Q: What does r2SCAN with HSE06's shift give for a-Si–Al–Zr–B–O–N (26.6 at.% Si, 5 at.% Al, 4.6 at.% Zr, 2.3 at.% B, 37.5 at.% O and 24 at.% N) (remark: a learned potential made the glass)?
A: The computed Eg (Tauc) is 3.904 eV and the refractive index (633 nm) is 1.821.

Q: What does r2SCAN with HSE06's shift give for non-crystalline (B2O3)0.64(Al2O3)0.36 (remark: a learned potential made the glass)?
A: The computed Eg (Tauc) is 6.841 eV and the refractive index (633 nm) is 1.531.

Task: estimate the r2SCAN with HSE06's shift result for non-crystalline Hf0.55Sc0.25Al0.2O0.71N0.71 (remark: a learned potential made the glass).
Answer: computed Eg (Tauc) 3.40 eV and refractive index (633 nm) 2.346

Q: What does r2SCAN with HSE06's shift give for amorphous Zr59Nb11Te30 oxide (remark: a learned potential made the glass)?
A: The computed Eg (Tauc) is 4.130 eV and the refractive index (633 nm) is 2.109.

Task: estimate the r2SCAN with HSE06's shift result for amorphous Hf64Ba36 oxide (remark: a learned potential made the glass).
Answer: computed Eg (Tauc) 5.331 eV and refractive index (633 nm) 1.973

Q: What does r2SCAN with HSE06's shift give for non-crystalline (B2O3)0.408(TiO2)0.4(Al2O3)0.192 (remark: a learned potential made the glass)?
A: The computed Eg (Tauc) is 4.356 eV and the refractive index (633 nm) is 1.770.

Task: estimate the r2SCAN with HSE06's shift result for amorphous As10Te90.
Answer: computed Eg (Tauc) 0.561 eV

Q: What does r2SCAN with HSE06's shift give for non-crystalline (ZrO2)0.5(PbO)0.25(TiO2)0.25 (remark: a learned potential made the glass)?
A: The computed Eg (Tauc) is 4.01 eV and the refractive index (633 nm) is 2.270.

Q: What does r2SCAN with HSE06's shift give for non-crystalline Si0.65B0.25Mg0.1O0.562N0.809 (remark: a learned potential made the glass)?
A: The computed Eg (Tauc) is 4.931 eV and the refractive index (633 nm) is 1.804.

Task: estimate the r2SCAN with HSE06's shift result for non-crystalline (SiO2)0.771(ZrO2)0.188(B2O3)0.042 (remark: a learned potential made the glass).
Answer: computed Eg (Tauc) 6.062 eV and refractive index (633 nm) 1.565

Q: What does r2SCAN with HSE06's shift give for a-Hf19.7Sr12.7La6.2O61.4 (remark: a learned potential made the glass)?
A: The computed Eg (Tauc) is 5.343 eV and the refractive index (633 nm) is 1.953.

Task: estimate the r2SCAN with HSE06's shift result for non-crystalline (Al2O3)0.25(ZrO2)0.338(HfO2)0.275(TeO2)0.137 (remark: a learned potential made the glass).
Answer: computed Eg (Tauc) 4.727 eV and refractive index (633 nm) 1.994

Q: What does r2SCAN with HSE06's shift give for a-B–Si–Ba–O–N (16.1 at.% B, 13.3 at.% Si, 10.9 at.% Ba, 56.2 at.% O and 3.6 at.% N) (remark: a learned potential made the glass)?
A: The computed Eg (Tauc) is 5.780 eV and the refractive index (633 nm) is 1.627.

Task: estimate the r2SCAN with HSE06's shift result for non-crystalline (Ta2O5)0.418(ZrO2)0.582 (remark: a learned potential made the glass).
Answer: computed Eg (Tauc) 4.768 eV and refractive index (633 nm) 2.134

Q: What does r2SCAN with HSE06's shift give for amorphous Al64Ge36 oxide (remark: a learned potential made the glass)?
A: The computed Eg (Tauc) is 4.845 eV and the refractive index (633 nm) is 1.730.

Q: What does r2SCAN with HSE06's shift give for amorphous As23Se61Te16 (remark: a learned potential made the glass; this method failed a lab check: Tauc gap, between like materials)?
A: The computed Eg (Tauc) is 1.251 eV.

Q: What does r2SCAN with HSE06's shift give for non-crystalline (SiO2)0.907(B2O3)0.06(P2O5)0.033 (remark: a learned potential made the glass)?
A: The computed Eg (Tauc) is 8.071 eV and the refractive index (633 nm) is 1.460.

Task: estimate the r2SCAN with HSE06's shift result for amorphous Hf57Ti43 oxide (remark: a learned potential made the glass).
Answer: computed Eg (Tauc) 4.126 eV and refractive index (633 nm) 2.223

Q: What does r2SCAN with HSE06's shift give for non-crystalline (HfO2)0.524(Al2O3)0.2(Y2O3)0.179(ZrO2)0.097 (remark: a learned potential made the glass)?
A: The computed Eg (Tauc) is 5.639 eV and the refractive index (633 nm) is 1.951.

Task: estimate the r2SCAN with HSE06's shift result for amorphous Al40Hf31Nb29 oxide (remark: a learned potential made the glass).
Answer: computed Eg (Tauc) 4.545 eV and refractive index (633 nm) 1.999

Task: estimate the r2SCAN with HSE06's shift result for a-Si20.6K12.3Na4.5P3.7O58.8 (remark: a learned potential made the glass).
Answer: computed Eg (Tauc) 5.98 eV and refractive index (633 nm) 1.484

Q: What does r2SCAN with HSE06's shift give for non-crystalline (HfO2)0.953(Ta2O5)0.047 (remark: a learned potential made the glass)?
A: The computed Eg (Tauc) is 5.136 eV and the refractive index (633 nm) is 2.105.

Q: What does r2SCAN with HSE06's shift give for amorphous Ge35As26Se39 (remark: a learned potential made the glass; this method failed a lab check: Tauc gap, between like materials)?
A: The computed Eg (Tauc) is 0.968 eV.

Task: estimate the r2SCAN with HSE06's shift result for non-crystalline (SiO2)0.936(P2O5)0.037(Al2O3)0.027 (remark: a learned potential made the glass).
Answer: computed Eg (Tauc) 7.633 eV and refractive index (633 nm) 1.479